## orthorhombic BiCu3S4 in No. 31
r²SCAN results
cell volume (16 atoms): 322.6 Å³

## cubic Y2FeGa6 in No. 225
r²SCAN results
unit-cell volume (36 atoms): 649.8 Å³
volume per atom: 18.05 Å³